| crystal | symmetry | system | method | remark | result |
|---|---|---|---|---|---|
| C6F8O4 | P-1, #2 | at 3 gigapascals | rVV10 | - | computed energy gap 2.95 eV |
| Au3Ge | Pm-3m, #221 | - | r2SCAN+D3(BJ)+SOC | - | density of states N(E) averaged over approximately EF ± 0.2 eV 0.305 states/eV per atom |
| Rb2PuBr4Cl2 | C2/m, #12 | - | r2SCAN+U | - | computed energy gap 1.46 eV |
| RbCeCl5 | C2/c | - | r2SCAN+rVV10 | - | distance to the convex hull 54 meV per atom; crystal binding energy relative to isolated atoms 3.97 eV atom⁻¹; D_calc 3.12 g cm⁻³ |
| C12H13Cl3O | P21, #4 | - | r2SCAN+rVV10 | - | E_form -0.18 eV atom⁻¹ |
| K2SnHfSe4 | P2/m, #10 | +1.12% [100]/[010] shear strain | SOGGA | - | lowest zone-centre optic mode frequency (negative when imaginary) 55.06 cm-1 |
| Tl2HgPdF6 | Fm-3m, #225 | - | DFT-r2SCAN | - | Néel temperature 70 K; mean-field ordering temperature 161 K; asymptotic Curie temperature -407 K; spin wave (SW) bandwidth WSW 77 meV; maximum spin-wave velocity 51 km s⁻¹; lowest spin-wave speed c_min 15 km s⁻¹ |
| hexagonal Si3N4(10-10) covered by LaCd(100) | - | - | r2SCAN+rVV10 | this method failed a lab check: work of separation | work of separation (WoS) 3.18 J m-2 |
| Co3Si | P63/mmc, #194 | magnesium dopant on a cobalt site (MgCo), substituted fraction x = 1/18 | r2SCAN+rVV10 | - | density of states N(E) averaged over approximately EF ± 0.4 eV 1.058 states/eV per atom |
| Zr5WZn2 | I4/mmm, #139 | - | r2SCAN+SOC | - | density of states N(E) averaged over approximately EF ± 0.2 eV 1.051 states/eV per atom |
| scandium chromite(100) surface | Pnma, #62 | terminated by 2 O, with ScO beneath, from the bulk band edges | r2SCAN+U | - | surface ionization potential (IP) 5.60 eV |
| Sr4MgZn2 | R-3m | - | DFT-r2SCAN | - | principal EFG component Vzz at the Mg site 0.12 ×10²¹ V/m²; EFG asymmetry parameter η at the Mg site 0.00; unsigned quadrupole coupling constant (QCC) of Mg 0.557 MHz; highest NQR transition frequency for Mg 0.167 MHz; principal EFG component Vzz at the Zn site 0.79 ×10²¹ V/m²; EFG asymmetry parameter η at the Zn site 0.00 |